Simulation summary

Calculations on monoclinic Ir<sub>2</sub>Zn (C2/m) with r2SCAN yield an energy of formation of -0.10 eV/atom.